r²SCAN gives amorphous iron-nickel-silicon-boron (57 at.% Fe, 12 at.% Ni, 17 at.% Si and 14 at.% B) (remark: a learned potential made the glass) a specific mass of 6.95 g/cm3.

r2SCAN+rVV10 predicts that OsAsSe (P2₁/c, No. 14) has a volumetric mass density of 10.78 g/cm3, an energy relative to competing phases of 22 meV atom⁻¹ and a crystal binding energy relative to isolated atoms of 5.09 eV/atom. Experiment gives it a density of 10.77 g/cm³ (arsenopyrite type, 298 K, X-ray density).

PBEsol predicts that Ti₂Fe₂Ni₂GaAl (P4̄m2, No. 115) has a volumetric mass density of 7.240 g/cm3, a mean nearest-neighbour distance of 2.502 angstrom, a lattice constant a of 4.083 angstrom, a length of lattice vector c of 5.798 angstrom and an average distance from Fe to its 8 nearest neighbors of 2.504 angstrom.

r2SCAN+rVV10 gives non-crystalline Na-doped SiO₂ (5 cation % Na) (remark: a learned potential made the glass) a gravimetric density of 2.316 g/cm3, a Young's modulus (Y) of 67.577 GPa, a mean cationic coordination number ⟨CN⟩ of 4.059, an average distance between bonded atoms of 1.673 angstrom and a formation energy per atom of -2.953 eV/atom.

r2SCAN+rVV10 gives non-crystalline gallium-silicon-tellurium-selenium (19 at.% Ga, 11 at.% Si, 51 at.% Te and 19 at.% Se) (remark: a learned potential made the glass) a specific mass of 4.80 g/cm3.

r2SCAN+U predicts that CuMgO2 (Cmmm) has a volumetric mass density of 5.28 g/cm3 and an energy relative to competing phases of 42 meV atom⁻¹.

r²SCAN predicts that La₂YAl₃ (Cmmm, No. 65) has a volumetric mass density of 4.72 g/cm3.

r2SCAN+rVV10 gives Pb₇Bi₄Te₁₃ (P1̄, No. 2) a volumetric mass density of 7.68 g/cm3, an energy relative to competing phases of 35 meV atom⁻¹ and a crystal binding energy relative to isolated atoms of 3.05 eV/atom.

r2SCAN+U predicts that NiAu₂ScO₆ (C2/c, No. 15) has a volumetric mass density of 7.93 g/cm3.

r²SCAN predicts that CuPdZnGa (F4̄3m, No. 216) has a volumetric mass density of 9.342 g/cm3, a mean nearest-neighbour distance of 2.602 angstrom, a lattice constant a of 6.008 angstrom and a ⟨d_NN⟩ (Cu site, 8-fold coordination) of 2.602 angstrom.

r²SCAN gives Cs₅Cd₄As₂Te₂Br₃ (P4/mmm, No. 123) a volumetric mass density of 5.00 g/cm3, an energy relative to competing phases of 2 meV atom⁻¹ and a crystal binding energy relative to isolated atoms of 2.53 eV/atom.

rev-vdW-DF2 gives PtSe₄ (P2₁/c, No. 14) a volumetric mass density of 7.58 g/cm3, an energy relative to competing phases of 63 meV atom⁻¹ and a DOS at E_F of 0.22 per eV per atom.

r2SCAN+rVV10 predicts that RhOSe (Pnma, No. 62) has a volumetric mass density of 7.20 g/cm3, an energy relative to competing phases of 64 meV atom⁻¹ and a crystal binding energy relative to isolated atoms of 4.49 eV/atom.

r²SCAN predicts that amorphous Ti44W38Ta18 (remark: a learned potential made the glass) has a gravimetric density of 12.033 g/cm3, a CN_avg of 12.65, an average distance between bonded atoms of 2.913 angstrom and a formation energy per atom of 0.185 eV/atom.

r²SCAN predicts that La5Si3O (I4/mcm) has a volumetric mass density of 5.62 g/cm3, an energy relative to competing phases of 18 meV atom⁻¹, a crystal binding energy relative to isolated atoms of 5.32 eV/atom and a DOS at E_F of 0.68 per eV per atom.

r²SCAN predicts that CePdIn₂ (Cmcm, No. 63) has a volumetric mass density of 8.48 g/cm3.